First-principles data

orthorhombic BCoFe (No. 46) was studied in DFT-PBEsol, where its total magnetic moment equals 2.89 μB/formula unit.
YPtSe (P4/nmm) was studied in r²SCAN+rVV10, where its total magnetic moment per formula unit equals 0.00 μB.
Within r²SCAN+rVV10, monoclinic Br6Cr2CsRb (No. 4) is found to have a total spin moment of 0.00 μB/formula unit.
tetragonal LiMnP (No. 129) was studied in DFT-r2SCAN, where its net magnetic moment equals 0.00 μB/formula unit.
Within DFT-PBEsol, MoMnCl5 (C2/c) (remark: another spin order may be lower) is found to have a net magnetic moment of 2.00 μB per formula unit.
Within DFT-r2SCAN, monoclinic O9Sr3W2 (No. 15) is found to have a total spin moment per formula unit of 0.00 μB.
RbZnCrF6 (Imma) was studied in DFT-r2SCAN (remark: another spin order may be lower), where its magnetic moment equals 3.00 μB/formula unit.
Within DFT-HSE06, Ru3PtNi2 (P3m1) (remark: doubtful: the cell isn't fully relaxed; another spin order may be lower) is found to have a total magnetic moment of 2.61 μB/formula unit.
Within DFT-r2SCAN, monoclinic Co4Ni3Pd (No. 10) (remark: another spin order may be lower) is found to have a net moment of 9.83 μB/formula unit.
LiCl (F-43m) was studied in r²SCAN+rVV10, where its total spin moment equals 0.00 μB/formula unit.
Within DFT-r2SCAN, MgRu2P (Cmcm) is found to have a total magnetic moment per formula unit of 0.00 μB.
cubic O4SiV2 (No. 227) was studied in DFT-PBE, where its magnetic moment per formula unit equals 0.00 μB.
Sc2ZrN2Se (P-3m1) was studied in DFT-r2SCAN, where its net moment equals 0.00 μB/formula unit.
Li2PbSiS4 (I-42m) was studied in DFT-HSE06, where its magnetic moment equals 0.00 μB/formula unit.
Within DFT-r2SCAN, tetragonal Fe2MnNi4Pt (No. 123) (remark: another spin order may be lower) is found to have a magnetic moment of 13.41 μB/formula unit.
Within rev-vdW-DF2, Na8Pd4TeS7 (Pm) is found to have a magnetic moment per formula unit of 0.00 μB.
rhombohedral AgC4CaNa (No. 160) was studied in DFT-r2SCAN, where its magnetic moment equals 0.00 μB per formula unit.
rhombohedral O4Sr5 (No. 166) was studied in DFT-r2SCAN, where its total moment μ_tot equals 0.00 μB per formula unit.
hexagonal GaHfPt (No. 190) was studied in DFT-r2SCAN, where its total magnetic moment per formula unit equals 0.00 μB.
α-manganese sulphate was studied in vdW-DF3-opt2 (remark: in its own antiferromagnetic order), where its total spin moment equals 0.00 μB/formula unit.
hexagonal CoPd3 (No. 194) was studied in DFT (LDA), where its total spin moment equals 3.14 μB per formula unit.
monoclinic Cu3F12K3Mn (No. 15) was studied in DFT-HSE06, where its magnetic moment per formula unit equals 0.00 μB.
Within DFT-PBE, awaruite (FeNi3) is found to have a net magnetic moment of 4.76 μB per formula unit.
Within r²SCAN+rVV10, tetragonal AlCd2CuTe4 (No. 121) is found to have a total magnetic moment of 0.00 μB/formula unit.
Ce2GeBr2 (P-3m1) was studied in rev-vdW-DF2 (remark: another spin order may be lower), where its total spin moment per formula unit equals 1.83 μB.
Within DFT-PBEsol, tetragonal Ba2Cl4CuI2 (No. 139) is found to have a total spin moment of 0.09 μB/formula unit.
Within r²SCAN+rVV10, tetragonal AlS4 (No. 141) is found to have a total moment μ_tot of 0.00 μB per formula unit.
Within PBE+U, trigonal Cr2Cs2In2O7 (No. 162) (remark: another spin order may be lower) is found to have a total spin moment of 6.01 μB/formula unit.
orthorhombic Bi2CN2O2 (No. 64) was studied in r²SCAN+rVV10, where its net moment per formula unit equals 0.00 μB.
monoclinic Al2As4Ga3Sb (No. 8) was studied in r²SCAN+rVV10, where its net magnetic moment equals 0.00 μB per formula unit.
FeTi3O7 (P-1) was studied in DFT-r2SCAN, where its magnetic moment per formula unit equals 0.00 μB.
FePt2Zn (P4/mmm) was studied in DFT-r2SCAN, where its magnetic moment equals 3.70 μB/formula unit.